Task: estimate the r²SCAN result for monoclinic TaNbO₂N₂ [C2/m].
Answer: shortest Nb–N bond length 1.88 angstrom and shortest Ta–O bond length 1.91 angstrom

Q: What does r²SCAN give for tetragonal Mg₂Ir₂Al intermetallic [P4/mbm]?
A: The shortest Ir–Al bond length is 2.44 angstrom and the shortest Mg–Ir bond length is 2.73 angstrom.

Task: estimate the r2SCAN+U result for triclinic (H₃O)K₂UO₂(C₂O₄)₂(HSeO₃)·H₂O [P1̄].
Answer: shortest H–O bond length 0.98 angstrom, shortest C–O bond length 1.23 angstrom, shortest O–Se bond length 1.66 angstrom, shortest U–O bond length 1.79 angstrom and shortest K–O bond length 2.64 angstrom

Task: estimate the r2SCAN+rVV10 result for Rb2AgBr2Cl2 [Pmm2].
Answer: shortest Ag–Cl bond length 2.46 angstrom, shortest Ag–Br bond length 2.56 angstrom and shortest Rb–Cl bond length 3.33 angstrom

Q: What does r2SCAN+rVV10 give for LaGaBr4 [C2/m]?
A: The shortest La–Br bond length is 2.89 angstrom and the shortest Ga–Br bond length is 3.10 angstrom.

Task: estimate the r2SCAN+rVV10 result for trigonal sodium thallium calcium bromide NaTlCaBr₆ [P3̄1c].
Answer: shortest Tl–Br bond length 2.77 angstrom, shortest Ca–Br bond length 2.88 angstrom and shortest Na–Br bond length 2.96 angstrom

Task: estimate the r²SCAN result for trigonal rubidium sodium copper fluoride Rb₃NaCu₂F₉ [P3̄m1].
Answer: shortest Cu–F bond length 1.92 angstrom, shortest Na–F bond length 2.26 angstrom and shortest Rb–F bond length 2.86 angstrom

Q: What does r²SCAN give for orthorhombic strontium zinc palladium oxide Sr₂ZnPdO₅ [Cmc2₁]?
A: The shortest Zn–O bond length is 1.87 angstrom, the shortest Pd–O bond length is 2.01 angstrom and the shortest Sr–O bond length is 2.44 angstrom.

Task: estimate the r2SCAN+rVV10 result for monoclinic In(SeH)Se [Cc].
Answer: shortest H–Se bond length 1.48 angstrom and shortest In–Se bond length 2.52 angstrom

Task: estimate the r2SCAN+rVV10 result for Sr3P [Pnma].
Answer: shortest Sr–P bond length 3.07 angstrom

Task: estimate the r²SCAN result for rhombohedral Ca₂YCu₂Al₇ intermetallic [R3̄m].
Answer: shortest Cu–Al bond length 2.51 angstrom, nearest-neighbour Al–Al distance 2.72 angstrom, shortest Y–Cu bond length 3.18 angstrom and shortest Ca–Al bond length 3.23 angstrom

Task: estimate the r²SCAN result for tetragonal Hf₃Cu₅ intermetallic [P4/mmm].
Answer: nearest-neighbour Cu–Cu distance 2.59 angstrom and shortest Hf–Cu bond length 2.71 angstrom

Q: What does r2SCAN+rVV10 give for monoclinic MnSb₂Se₄ [C2/m]?
A: The shortest Mn–Se bond length is 2.60 angstrom and the shortest Sb–Se bond length is 2.62 angstrom.

Q: What does r2SCAN+U give for trigonal barium gallium chromium oxide BaGaCr₂O₈ [P3̄]?
A: The shortest Cr–O bond length is 1.64 angstrom, the shortest Ga–O bond length is 1.95 angstrom and the shortest Ba–O bond length is 2.91 angstrom.

Q: What does r²SCAN give for monoclinic strontium aluminum ruthenium oxide Sr₆AlRu₂O₁₂ [C2/m]?
A: The shortest Al–O bond length is 1.91 angstrom, the shortest Ru–O bond length is 1.94 angstrom and the shortest Sr–O bond length is 2.47 angstrom.

Q: What does r²SCAN give for rhombohedral TlPr(SO₄)₂ [R3̄]?
A: The shortest S–O bond length is 1.45 angstrom, the shortest Pr–O bond length is 2.40 angstrom and the shortest Tl–O bond length is 3.08 angstrom.